## Sr2BaF6 (No. 139), S on the F site, 4d position, fractional coordinates 0, 0.5, 0.25
hybrid DFT (HSE06) results
remark: further charges may be stable
transition level above valence band (+3/+1): 2.27 eV
transition level below conduction band (+3/+1): 6.39 eV
transition level above valence band (+1/0): 3.77 eV
transition level below conduction band (+1/0): 4.89 eV
transition level above valence band (0/-1): 4.78 eV
transition level below conduction band (0/-1): 3.88 eV